Calculated properties

a-Al2O3–SiO2–TiO2 (53.8 mol% Al2O3, 36.9 mol% SiO2, 9.2 mol% TiO2) was studied in DFT-r2SCAN (remark: a learned potential made the glass), where its energy of formation per atom equals -3.063 eV per atom.
Li2MgPbS4 (space group I-4) was studied in DFT-r2SCAN, where its ΔH_f equals -1.09 eV per atom.
CaZrNbIr2 (space group I-4m2) was studied in DFT-r2SCAN, where its DOS at E_F with SOC equals 0.50 per eV per atom and its E_coh with spin-orbit coupling equals 6.02 eV per atom.
Within vdW-DF2, Li4CaN2 (space group I41/amd) (using the Li4SrN2 cell parameters) is found to have a calculated band gap E_g of 1.17 eV.